DFT results

We ran r²SCAN on D03 Fe$_3$Ga and found that its conventional cell volume (16 atoms) is 194.6 Å³.
When Mn$_2$CoNi (space group P2/m, no. 10) is calculated with PBEsol, the conventional cell volume (4 atoms) is 40.67 Å³.
When ScNbFe4 (space group P-6m2) is calculated with PET-OMat-S (machine-learned potential), the conventional cell volume (12 atoms) is 163.0 Å³.
When Th$_2$NiC$_2$ (space group I4/mmm, no. 139) is calculated with r2SCAN+rVV10, the conventional cell volume is 173.0 Å³ and the number of atoms in the cell is 10.
We ran r²SCAN on BaNbO$_2$N (space group P4/mmm, no. 123) and found that its conventional cell volume (Z = 1) is 69.45 Å³ and its volume per atom is 13.89 Å³.
When AuAlS$_2$ (space group C2/m, no. 12) is calculated with PBE, the conventional cell volume is 144.3 Å³ and the number of formula units Z is 2.
When Fe$_2$RhIr (space group P4/mmm, no. 123) is calculated with r²SCAN, the conventional cell volume (4 atoms) is 53.16 Å³.
When HP3-silicon(IV) sulfide is calculated with B3LYP, the conventional cell volume is 287.3 Å³, the number of formula units Z is 4 and the volume per atom is 23.94 Å³.
When Ag$_2$Ru$_2$O$_7$ (space group C2/m, no. 12) is calculated with r²SCAN, the conventional cell volume (22 atoms) is 337.9 Å³.
We ran r²SCAN on MnVS3 (space group P-1) and found that its conventional cell volume is 178.0 Å³ and its number of formula units Z is 2.
We ran MACE-MPA-0 (machine-learned potential) on Ca2IrPtO6 (space group P-3m1) and found that its conventional cell volume (Z = 1) is 134.9 Å³ and its volume per atom is 13.49 Å³.
When InSbTe$_3$ (space group R3m, no. 160) is calculated with PBE+D3(BJ), the conventional cell volume (hexagonal axes) is 457.7 Å³ and the number of atoms in the cell is 15.
When Hg$_6$Zn$_4$Se$_2$TeS$_7$ (space group Pm, no. 6) is calculated with Stillinger-Weber (force field), the conventional cell volume (20 atoms) is 482.4 Å³.
We ran PET-MAD-S 1.6 (machine-learned potential) on Ga$_2$SbAs (space group F-43m, no. 216) and found that its conventional cell volume is 1655 Å³ and its number of formula units Z is 16.
When gallium orthovanadate (space group I4$_1$md, no. 109) is calculated with r2SCAN+rVV10, the conventional cell volume is 234.2 Å³ and the number of atoms in the cell is 24.
When Ag$_3$AuS$_2$ (space group R-3m, no. 166) is calculated with HSE06, the conventional cell volume (hexagonal axes, 18 atoms) is 472.7 Å³.
We ran LDA on Ge$_2$SbGaTe$_5$ (space group P3m1, no. 156) and found that its conventional cell volume is 237.1 Å³ and its number of formula units Z is 1.
When Th$_2$Cu (space group I4/mcm, no. 140) is calculated with r²SCAN, the conventional cell volume is 305.6 Å³, the number of formula units Z is 4 and the volume per atom is 25.47 Å³.
We ran PBEsol on Fe$_6$CoSi$_7$ (space group P4/mmm, no. 123) and found that its conventional cell volume (Z = 1) is 143.1 Å³ and its volume per atom is 10.22 Å³.
When MnAl$_2$O$_5$ (space group C2/c, no. 15) is calculated with r²SCAN, the conventional cell volume is 287.4 Å³ and the number of atoms in the cell is 32.
When CaIn4Sb2 (space group R-3m) is calculated with HSE06, the conventional cell volume (hexagonal axes, Z = 3) is 590.9 Å³.
We ran PBE+D3(BJ) on tin(IV) oxide (space group P6$_2$22, no. 180) and found that its conventional cell volume (Z = 3) is 205.7 Å³ and its volume per atom is 22.85 Å³.
When NbZn$_2$Ge (space group P4/mmm, no. 123) is calculated with optB88-vdW, the conventional cell volume (4 atoms) is 62.41 Å³.
We ran rVV10 on Lu$_2$PdAg (space group P4/mmm, no. 123) and found that its conventional cell volume (4 atoms) is 87.10 Å³.